r²SCAN with the gap of HSE06, with independent particles gives γ-MoBi2O6 a maximum refractive index over all polarization directions at a wavelength of 633 nm of 2.52.